Simulation summary

compound; symmetry; functional; result
K; Im-3m, No. 229; DFT-PBE; "unit cell volume 147.1 Å³; number of atoms in the cell 2; volume per atom 73.55 Å³"
InGa2TeSSe; Cm, No. 8; MACE-MPA-0+D3(BJ) (machine-learned potential); unit cell volume (24 atoms) 647.7 Å³